Computed values

C2H12F5N6Sb (C2/m) by r2SCAN+rVV10 -> average partial charge on antimony by Bader partitioning 2.19 e, average partial charge on carbon by Bader partitioning 1.85 e, average partial charge on nitrogen by Bader partitioning -1.33 e, average partial charge on hydrogen by Bader partitioning 0.50 e, average partial charge on fluorine by Bader partitioning -0.79 e
ordered Cd0.5Zn0.5S (P-4m2) by r2SCAN -> average partial charge on cadmium by Bader partitioning 0.93 e, average partial charge on zinc by Bader partitioning 0.97 e, average partial charge on sulfur by Bader partitioning -0.95 e